## Rh12IrPt3 in P4/mmm
DFT (r2SCAN) results
maximum ρλ over the transport axes: 5.40 ×10⁻¹⁶ Ω m²

## Pd8Al2Ge in C2/m
DFT (r2SCAN) results
maximum ρλ over the transport axes: 14.9 ×10⁻¹⁶ Ω m²

## Ca2Ga3Al5 in P-4m2
DFT (r2SCAN) results
maximum ρλ over the transport axes: 49.6 ×10⁻¹⁶ Ω m²

## VZn in Cmme
DFT (r2SCAN) results
maximum ρλ over the transport axes: 21.6 ×10⁻¹⁶ Ω m²

## Pt3Cu2Ag in P-3m1
DFT (r2SCAN) results
maximum ρλ over the transport axes: 17.3 ×10⁻¹⁶ Ω m²

## Ti2Rh2In in P4/mbm
DFT (r2SCAN) results
maximum ρλ over the transport axes: 13.8 ×10⁻¹⁶ Ω m²

## Sr2Cu6Al3 in R-3c
DFT (r2SCAN) results
maximum ρλ over the transport axes: 31.2 ×10⁻¹⁶ Ω m²

## Nb2MoSn in P42/mmc
DFT (r2SCAN) results
maximum ρλ over the transport axes: 29.6 ×10⁻¹⁶ Ω m²

## ScRh4 in I4/m
DFT (r2SCAN) results
maximum ρλ over the transport axes: 12.7 ×10⁻¹⁶ Ω m²

## Y4SnCSb in Cmcm
DFT (r2SCAN) results
maximum ρλ over the transport axes: 31.1 ×10⁻¹⁶ Ω m²

## Ag3Zn7 in C2/m
DFT (r2SCAN) results
maximum ρλ over the transport axes: 10.1 ×10⁻¹⁶ Ω m²

## DyOsB4 in Pbam
DFT (r2SCAN) results
maximum ρλ over the transport axes: 35.2 ×10⁻¹⁶ Ω m²